First-principles data

formula, space group, case, functional, remark, result
CuSn, Cmcm, -, r2SCAN, -, color coordinate L* 88; a* value 0.00; CIE b* 2; C* 2
CsAuF4, P4/mmm, -, SG4, -, density of states within about 0.2 eV of the Fermi energy 0.158 states/eV per atom
LaGaTe2, Pmc2_1, -, r2SCAN, -, formation energy per atom -1.28 eV/atom
CdZn4Te4Se, Imm2, Se vacancy, r2SCAN+rVV10 with HSE06 band edges, -, "zero-phonon transition energy for electron capture by the q = +2 defect 1.12 eV; relaxation energy for electron capture in charge state +2 0.93 eV; mean energy of the phonons coupled to electron capture by a center of charge +2 7 meV; HR factor S, lower limit (e⁻ capture, charge state +2) 134.8; classical barrier for electron capture by multiphonon emission at a center of charge +2 0.01 eV"
Pb3(PO4)2, C2/c, -, r2SCAN, without LO-TO splitting, ω_max(Γ) 1053 cm^-1
Ti2O(PO4)2, P-1, p-type carriers, r2SCAN with spin–orbit coupling, "The holes are so heavy that they may hop rather than move in bands, which the calculation assumes", "S (600 K, doping 1e+18 cm⁻³) 758 uV/K; S (600 K, doping 1e+19 cm⁻³) 560 uV/K; S (600 K, doping 1e+20 cm⁻³) 361 uV/K; S (600 K, doping 1e+21 cm⁻³) 160 uV/K"
Sr2ZnPdO5, Cmc2_1, "point defect Zn_Sr, 4a site at (0, 0.1, 0)", HSE06, -, ε(0/2+) − E_v 0.34 eV; E_c − ε(0/2+) 1.57 eV
filled skutterudite YFe4P12(110) surface, -, "top layer 2 P, then Fe2P2", r2SCAN, -, WF 4.94 eV
Y3SiTe2, Immm, "(011) surface, ending in half a plane of Te over Y", r2SCAN+rVV10, -, WF 3.77 eV
V2Cr4Ga3C3, C2/c, -, r2SCAN, -, formation energy per atom -0.26 eV/atom
C13H19NO4, P2_1, -, HSE06, -, calculated E_gap 4.85 eV
Rb2KNiF6, I4/mmm, -, r2SCAN+U and HSE06, has imaginary modes, maximum polar LO phonon wavenumber 672 cm^-1
InGa2Al3P6, P3m1, -, PBEsol, -, hole effective mass m_h* harmonically averaged over directions 0.363 m0; shear modulus (VRH average) 43.35 GPa; polycrystalline Young's modulus (Hill) 110.6 GPa; elastic modulus C11 144.7 GPa; elastic modulus C12 55.52 GPa
Cs3MoS4, Pnma, -, r2SCAN+rVV10, -, distance between the nearest molybdenum and sulfur atoms 2.23 Å; distance between the nearest cesium and sulfur atoms 3.42 Å
PdIr2F9, P321, -, r2SCAN, "may be too low, without LO-TO splitting", frequency of the highest phonon mode 600 cm^-1
AgCdAlTe3, Cm, -, HSE06, -, "κ_ph at room temperature along the most thermally conductive direction, from the BTE at the HSE06 level 2.61 W m-1 K-1"
La4GaSi3, Pmm2, -, "Meep, on r2SCAN", -, polarization extinction ratio (PER) of the wire grid at 365 nm 30.4 dB; wire-grid transmittance T at λ = 365 nm 65 %
Ca9Fe2N8, C2/m, -, r2SCAN, -, valence-band separation E_v1 − E_v2 within the VBM spin channel 0.71 eV
ScHfTaO6, P-31c, -, HLE17, -, hole effective mass m_h* harmonically averaged over directions 1.345 m0
Co3Bi, I4/mmm, -, r2SCAN, -, bulk modulus B 121 GPa
W2Ta, Cmmm, -, HSE06, without LO-TO splitting, ω_max(Γ) 215 cm^-1
Ba2SrCaSb2O, Immm, -, r2SCAN+rVV10, -, "single-axis rms displacement u_rms (Ba, 0 K) 0.041 Å; single-axis rms displacement u_rms (Sr, 0 K) 0.042 Å; single-axis rms displacement u_rms (Ca, 0 K) 0.054 Å; single-axis rms displacement u_rms (Sb, 0 K) 0.040 Å; single-axis rms displacement u_rms (O, 0 K) 0.069 Å"
MgZnGeO4, Imma, -, r2SCAN, -, CBM effective mass 0.31 m0
FrCaH3, Pm-3m, -, r2SCAN, -, formation energy per atom -0.47 eV/atom
Zn8As5P, F-43m, -, r2SCAN, -, ε_2 at 0.5 eV excluding the intraband (Drude) term 0.53; ε_2 at 0.75 eV excluding the intraband (Drude) term 7.1; ε_2 at 1 eV excluding the intraband (Drude) term 22; ε_2 at 1.25 eV excluding the intraband (Drude) term 20; ε_2 at 1.5 eV excluding the intraband (Drude) term 8.6; ε_2 at 2 eV excluding the intraband (Drude) term 5.4
K3MoO3(PO4), C2/m, at 300 K, r2SCAN, -, frequency at which the normalised accumulated lattice thermal conductivity for 100 nm crystallites reaches 50% 47 cm^-1
Cu4FeGe2S7, C2, -, r2SCAN, -, electron DOS effective mass 7.0 m0; effective DOS N_c (T = 300 K) 4.6e+20 cm^-3; spacing of the two lowest conduction bands in the spin channel of the CBM 0.01 eV; hole effective mass 1.5 m0; density-of-states mass m_d* for holes 2.6 m0; effective density of states in the valence band at room temperature 1.1e+20 cm^-3
W7Mo, R-3m, "Ta substituting for Mo, 1 in 4", PET-OMAD-S (machine-learned potential), -, substitution energy E_sub -0.31 eV
V3Sb(PO4)4, Pm, -, r2SCAN+U, -, distance to the convex hull 86 meV/atom; mass density 3.64 g/cm³; formation energy per atom including spin-orbit coupling -2.373 eV/atom
CsCu2MoBr8, C2/m, -, r2SCAN+U+rVV10, -, main component V_zz of the EFG tensor at Cs -5.27 ×10²¹ V/m²; η of the EFG at Cs 0.74; magnitude of the Cs quadrupole coupling constant 0.437 MHz; highest Cs NQR frequency 0.088 MHz; main component V_zz of the EFG tensor at Cu 10.8 ×10²¹ V/m²; η of the EFG at Cu 0.71
InAsS4, I-4, -, r2SCAN+rVV10 and r2SCAN, -, max. longitudinal piezo coefficient e 0.14 C m⁻²; largest longitudinal piezoelectric charge coefficient 4.8 pC/N; maximum shear piezoelectric charge constant 22.9 pC/N; absolute value of the hydrostatic piezoelectric charge coefficient 0.0 pC/N; maximum longitudinal piezoelectric voltage coefficient 58.0 mV m/N; (k_t²)_max 0.4 %
"GaP/GaAsP (P content 50%), coherently strained to (001)-oriented GaP", -, -, HSE06 with spin–orbit coupling, -, conduction band lineup (GaAs0.5P0.5 measured from GaP) -0.011 eV; valence band lineup (GaP measured from GaAs0.5P0.5) -0.392 eV; calculated energy gap of GaP 2.218 eV; calculated energy gap of GaAs0.5P0.5 1.816 eV